First-principles data

According to AFQMC on the volume (with the RPA's size correction), SnF$_3$ (#225) has a B$_{AFQMC}$ of 55.6 GPa, a V$_{AFQMC}$ of 20.58 Å³ per atom and a ΔV/V (AFQMC − DFT) of -0.1 %.